First-principles data

Within DFT-r2SCAN, BaMnAsF [P4/nmm] is found to have a root-mean-square displacement of fluorine along the c axis at 298 K of 0.114 Å and a root-mean-square displacement of fluorine perpendicular to the c axis at 298 K of 0.107 Å.
Within DFT-r2SCAN, Ta5B6 [Cmmm] is found to have an RMS atomic displacement (Ta, a axis, 298 K) of 0.041 Å, a r.m.s. amplitude of vibration of tantalum parallel to the b axis at 298 K of 0.041 Å, a root-mean-square displacement of tantalum along the c axis at 298 K of 0.043 Å, an RMS atomic displacement (B, a axis, 298 K) of 0.058 Å, a r.m.s. amplitude of vibration of boron parallel to the b axis at 298 K of 0.061 Å and a root-mean-square displacement of boron along the c axis at 298 K of 0.059 Å.
Within DFT-r2SCAN, YGaSi [Imma] is found to have an RMS atomic displacement (Si, a axis, 298 K) of 0.081 Å, a r.m.s. amplitude of vibration of silicon parallel to the b axis at 298 K of 0.093 Å and a root-mean-square displacement of silicon along the c axis at 298 K of 0.072 Å.
Within DFT-r2SCAN, RuSbS [P21/c] is found to have an RMS atomic displacement (S, a axis, 298 K) of 0.061 Å, a r.m.s. amplitude of vibration of sulfur parallel to the b axis at 298 K of 0.061 Å and a root-mean-square displacement of sulfur along the c axis at 298 K of 0.061 Å.
hcp Re [P63/mmc] was studied in DFT-r2SCAN, where its root-mean-square displacement of rhenium along the c axis at 298 K equals 0.057 Å and its root-mean-square displacement of rhenium perpendicular to the c axis at 298 K equals 0.051 Å.
Within DFT-r2SCAN, Sm3(BO3)S3 [P-1] is found to have an RMS atomic displacement (O, a axis, 298 K) of 0.089 Å, a r.m.s. amplitude of vibration of oxygen parallel to the b axis at 298 K of 0.101 Å, a root-mean-square displacement of oxygen along the c axis at 298 K of 0.091 Å, an RMS atomic displacement (S, a axis, 298 K) of 0.084 Å, a r.m.s. amplitude of vibration of sulfur parallel to the b axis at 298 K of 0.081 Å and a root-mean-square displacement of sulfur along the c axis at 298 K of 0.081 Å.
Within DFT-r2SCAN, BeSnAsP [Cc] is found to have an RMS atomic displacement (As, a axis, 298 K) of 0.082 Å, a r.m.s. amplitude of vibration of arsenic parallel to the b axis at 298 K of 0.083 Å, a root-mean-square displacement of arsenic along the c axis at 298 K of 0.084 Å, an RMS atomic displacement (P, a axis, 298 K) of 0.082 Å, a r.m.s. amplitude of vibration of phosphorus parallel to the b axis at 298 K of 0.083 Å and a root-mean-square displacement of phosphorus along the c axis at 298 K of 0.080 Å.
MgGa2Te2Se2 [P1] was studied in r2SCAN+rVV10, where its RMS atomic displacement (Te, a axis, 298 K) equals 0.116 Å, its r.m.s. amplitude of vibration of tellurium parallel to the b axis at 298 K equals 0.113 Å, its root-mean-square displacement of tellurium along the c axis at 298 K equals 0.118 Å, its RMS atomic displacement (Se, a axis, 298 K) equals 0.113 Å, its r.m.s. amplitude of vibration of selenium parallel to the b axis at 298 K equals 0.117 Å and its root-mean-square displacement of selenium along the c axis at 298 K equals 0.109 Å.
orthorhombic CaZrO3 was studied in DFT-r2SCAN, where its RMS atomic displacement (Ca, a axis, 298 K) equals 0.080 Å, its r.m.s. amplitude of vibration of calcium parallel to the b axis at 298 K equals 0.094 Å, its root-mean-square displacement of calcium along the c axis at 298 K equals 0.084 Å, its RMS atomic displacement (Zr, a axis, 298 K) equals 0.058 Å, its r.m.s. amplitude of vibration of zirconium parallel to the b axis at 298 K equals 0.059 Å and its root-mean-square displacement of zirconium along the c axis at 298 K equals 0.060 Å.
InPO4 [I41/amd] was studied in DFT-r2SCAN, where its root-mean-square displacement of indium along the c axis at 298 K equals 0.059 Å, its root-mean-square displacement of indium perpendicular to the c axis at 298 K equals 0.069 Å, its root-mean-square displacement of phosphorus along the c axis at 298 K equals 0.054 Å, its root-mean-square displacement of phosphorus perpendicular to the c axis at 298 K equals 0.068 Å, its root-mean-square displacement of oxygen along the c axis at 298 K equals 0.075 Å and its root-mean-square displacement of oxygen perpendicular to the c axis at 298 K equals 0.092 Å.
BaLa(BO3)2 [C2/c] was studied in DFT-r2SCAN, where its RMS atomic displacement (B, a axis, 298 K) equals 0.101 Å, its r.m.s. amplitude of vibration of boron parallel to the b axis at 298 K equals 0.101 Å, its root-mean-square displacement of boron along the c axis at 298 K equals 0.103 Å, its RMS atomic displacement (O, a axis, 298 K) equals 0.134 Å, its r.m.s. amplitude of vibration of oxygen parallel to the b axis at 298 K equals 0.119 Å and its root-mean-square displacement of oxygen along the c axis at 298 K equals 0.134 Å.
Ga2VO4 [Imma] was studied in r2SCAN+U, where its RMS atomic displacement (O, a axis, 298 K) equals 0.069 Å, its r.m.s. amplitude of vibration of oxygen parallel to the b axis at 298 K equals 0.070 Å and its root-mean-square displacement of oxygen along the c axis at 298 K equals 0.067 Å.
Within r2SCAN+rVV10, SrAl2As2 [R-3m] is found to have a root-mean-square displacement of strontium along the c axis at 298 K of 0.101 Å, a root-mean-square displacement of strontium perpendicular to the c axis at 298 K of 0.089 Å, a root-mean-square displacement of aluminum along the c axis at 298 K of 0.087 Å, a root-mean-square displacement of aluminum perpendicular to the c axis at 298 K of 0.095 Å, a root-mean-square displacement of arsenic along the c axis at 298 K of 0.093 Å and a root-mean-square displacement of arsenic perpendicular to the c axis at 298 K of 0.081 Å.
Ba2EuNbO6 [C2/c] was studied in DFT-r2SCAN, where its RMS atomic displacement (Ba, a axis, 298 K) equals 0.093 Å, its r.m.s. amplitude of vibration of barium parallel to the b axis at 298 K equals 0.100 Å, its root-mean-square displacement of barium along the c axis at 298 K equals 0.092 Å, its RMS atomic displacement (Eu, a axis, 298 K) equals 0.066 Å, its r.m.s. amplitude of vibration of europium parallel to the b axis at 298 K equals 0.068 Å and its root-mean-square displacement of europium along the c axis at 298 K equals 0.065 Å.
Within r2SCAN+rVV10, TlCl2 [I41/a] is found to have a root-mean-square displacement of thallium along the c axis at 298 K of 0.199 Å, a root-mean-square displacement of thallium perpendicular to the c axis at 298 K of 0.201 Å, a root-mean-square displacement of chlorine along the c axis at 298 K of 0.208 Å and a root-mean-square displacement of chlorine perpendicular to the c axis at 298 K of 0.233 Å.
Within r2SCAN+rVV10, Cs2RbAs2Cl9 [P-3m1] is found to have a root-mean-square displacement of chlorine along the c axis at 298 K of 0.164 Å and a root-mean-square displacement of chlorine perpendicular to the c axis at 298 K of 0.171 Å.
Sr4CoNbO8 [Cmmm] was studied in r2SCAN+U, where its RMS atomic displacement (Sr, a axis, 298 K) equals 0.081 Å, its r.m.s. amplitude of vibration of strontium parallel to the b axis at 298 K equals 0.067 Å, its root-mean-square displacement of strontium along the c axis at 298 K equals 0.080 Å, its RMS atomic displacement (Co, a axis, 298 K) equals 0.049 Å, its r.m.s. amplitude of vibration of cobalt parallel to the b axis at 298 K equals 0.059 Å and its root-mean-square displacement of cobalt along the c axis at 298 K equals 0.049 Å.
NiPtO4 [Cmmm] was studied in r2SCAN+U, where its RMS atomic displacement (O, a axis, 298 K) equals 0.076 Å, its r.m.s. amplitude of vibration of oxygen parallel to the b axis at 298 K equals 0.081 Å and its root-mean-square displacement of oxygen along the c axis at 298 K equals 0.063 Å.
Na3BO3 [P21/c] was studied in DFT-r2SCAN, where its RMS atomic displacement (Na, a axis, 298 K) equals 0.107 Å, its r.m.s. amplitude of vibration of sodium parallel to the b axis at 298 K equals 0.114 Å, its root-mean-square displacement of sodium along the c axis at 298 K equals 0.119 Å, its RMS atomic displacement (B, a axis, 298 K) equals 0.086 Å, its r.m.s. amplitude of vibration of boron parallel to the b axis at 298 K equals 0.089 Å and its root-mean-square displacement of boron along the c axis at 298 K equals 0.091 Å.
KGd(CO3)2 [C2/c] was studied in DFT-r2SCAN, where its RMS atomic displacement (C, a axis, 298 K) equals 0.100 Å, its r.m.s. amplitude of vibration of carbon parallel to the b axis at 298 K equals 0.098 Å, its root-mean-square displacement of carbon along the c axis at 298 K equals 0.109 Å, its RMS atomic displacement (O, a axis, 298 K) equals 0.136 Å, its r.m.s. amplitude of vibration of oxygen parallel to the b axis at 298 K equals 0.126 Å and its root-mean-square displacement of oxygen along the c axis at 298 K equals 0.147 Å.
CsRbZnBr4 [P21/m] was studied in r2SCAN+rVV10, where its RMS atomic displacement (Cs, a axis, 298 K) equals 0.244 Å, its r.m.s. amplitude of vibration of cesium parallel to the b axis at 298 K equals 0.192 Å, its root-mean-square displacement of cesium along the c axis at 298 K equals 0.159 Å, its RMS atomic displacement (Rb, a axis, 298 K) equals 0.168 Å, its r.m.s. amplitude of vibration of rubidium parallel to the b axis at 298 K equals 0.238 Å and its root-mean-square displacement of rubidium along the c axis at 298 K equals 0.171 Å.
La2GaSbO7 [Imma] was studied in DFT-r2SCAN, where its RMS atomic displacement (La, a axis, 298 K) equals 0.067 Å, its r.m.s. amplitude of vibration of lanthanum parallel to the b axis at 298 K equals 0.086 Å, its root-mean-square displacement of lanthanum along the c axis at 298 K equals 0.081 Å, its RMS atomic displacement (Ga, a axis, 298 K) equals 0.069 Å, its r.m.s. amplitude of vibration of gallium parallel to the b axis at 298 K equals 0.068 Å and its root-mean-square displacement of gallium along the c axis at 298 K equals 0.069 Å.
KNd2NbO6 [C2/m] was studied in DFT-r2SCAN, where its RMS atomic displacement (K, a axis, 298 K) equals 0.094 Å, its r.m.s. amplitude of vibration of potassium parallel to the b axis at 298 K equals 0.104 Å, its root-mean-square displacement of potassium along the c axis at 298 K equals 0.115 Å, its RMS atomic displacement (Nd, a axis, 298 K) equals 0.068 Å, its r.m.s. amplitude of vibration of neodymium parallel to the b axis at 298 K equals 0.066 Å and its root-mean-square displacement of neodymium along the c axis at 298 K equals 0.070 Å.
AgPb4O4Cl [P4/n] was studied in r2SCAN+rVV10, where its root-mean-square displacement of chlorine along the c axis at 298 K equals 0.121 Å and its root-mean-square displacement of chlorine perpendicular to the c axis at 298 K equals 0.150 Å.